At the r2SCAN level, MgPt7Ge2 (I4/mmm) shows a conventional cell volume (20 atoms) of 320.8 Å³.